| crystal | symmetry | method | remark | result |
|---|---|---|---|---|
| Ni2As | Fm-3m | AM05 | - | cell volume V (12 atoms) 157.6 Å³ |
| GaSb | P-6m2 | PBE | - | cell volume V 48.39 Å³; number of atoms in the cell 2 |
| Li3Ru | P63/mmc | HSE03 | doubtful | cell volume V 112.2 Å³; number of formula units Z 2 |
| PbZnSe2 | P3m1 | PET-MAD-S 1.6 (machine-learned potential) | doubtful: it relaxed to a cell whose proportions differ from the given one's by over 8% | cell volume V (12 atoms) 326.7 Å³ |
| CdO | Fm-3m | LDA | - | cell volume V 100.5 Å³; number of formula units Z 4; volume per atom 12.57 Å³ |
| NaLi2InF6 | R3 | SevenNet-0 (machine-learned potential) | - | cell volume V (hexagonal axes, 30 atoms) 372.2 Å³; volume per atom 12.41 Å³ |
| CdIrF6 | R-3 | r2SCAN | - | cell volume V (hexagonal axes) 335.1 Å³; number of atoms in the cell 24 |
| LaAlPb | I41md | PBE | - | cell volume V (Z = 4) 341.6 Å³ |
| Pb2BiTaO6 | Amm2 | r2SCAN | - | cell volume V 337.3 Å³; number of formula units Z 2 |
| BaSr3Pd | I4mm | r2SCAN+rVV10 | - | cell volume V (10 atoms) 468.3 Å³ |
| RaNd2FeO5 | I4/mcm | r2SCAN+U | - | cell volume V 549.4 Å³; number of formula units Z 4; volume per atom 15.26 Å³ |
| Mn2FeIr2CoGa2 | P-4m2 | HISS | - | cell volume V (8 atoms) 111.0 Å³ |